First-principles data

ZnAlON [No. 26] by r2SCAN with the gap of HSE06, with independent particles → largest principal refractive index at 450 nm 2.08